cesium yttrium indium selenide CsY2InSe4 (space group P-6m2, hexagonal) by r2SCAN+rVV10 => ΔE_hull 36 meV atom⁻¹, cohesive energy 4.64 eV/atom, calculated density 5.14 g/cm3
copper magnesium tungsten oxide CuMg2WO6 (space group P1, triclinic) by r²SCAN => ΔE_hull 93 meV atom⁻¹, cohesive energy 5.48 eV/atom, calculated density 5.93 g/cm3, DFT+SOC formation energy -2.244 eV/atom
lithium silver thorium chloride Li2AgThCl8 (space group P-1, triclinic) by r2SCAN+rVV10 => ΔE_hull 77 meV atom⁻¹, cohesive energy 3.79 eV/atom, calculated density 3.63 g/cm3, DFT+SOC formation energy -1.854 eV/atom
Hf3Pd4Bi4 (space group I-42m) by r²SCAN => ΔE_hull 0.0 meV atom⁻¹, cohesive energy 4.57 eV/atom, calculated density 11.29 g/cm3, DFT+SOC formation energy -0.465 eV/atom
C7H13NO8 (space group P2_1, monoclinic) by r2SCAN+rVV10 => ΔE_hull 135 meV atom⁻¹, cohesive energy 4.57 eV/atom, calculated density 1.63 g/cm3
K2NaTiF6 (space group Immm) by r2SCAN+U => ΔE_hull 0.0 meV atom⁻¹, calculated density 2.99 g/cm3
Y2H2TeSe (space group P-3m1, trigonal) by r²SCAN => ΔE_hull 39 meV atom⁻¹, cohesive energy 4.41 eV/atom, calculated density 5.88 g/cm3, DFT+SOC formation energy -1.458 eV/atom
C17H18N2S2 (space group P-1, triclinic) by r2SCAN+rVV10 => ΔE_hull 151 meV atom⁻¹, cohesive energy 4.88 eV/atom, calculated density 1.37 g/cm3
GeAsSe (space group C2/m, monoclinic) by r2SCAN+rVV10 => ΔE_hull 59 meV atom⁻¹, cohesive energy 3.42 eV/atom, calculated density 5.04 g/cm3 [experiment: GeAsSe (orthorhombic): density 5.03 g/cm³ (calculated from X-ray cell)]
cesium terbium selenide CsTbSe4 (space group P4/nbm, tetragonal) by r2SCAN+rVV10 (remark: 4f levels left out) => ΔE_hull 0.0 meV atom⁻¹, calculated density 5.76 g/cm3
Cs2PtTeSe (space group Imm2) by r2SCAN+rVV10 => ΔE_hull 15 meV atom⁻¹, cohesive energy 3.60 eV/atom, calculated density 6.42 g/cm3, DFT+SOC formation energy -1.001 eV/atom
LiHgPO4 (space group P-42_1m, tetragonal) by r²SCAN => ΔE_hull 0.0 meV atom⁻¹, cohesive energy 4.34 eV/atom, calculated density 5.86 g/cm3, DFT+SOC formation energy -1.936 eV/atom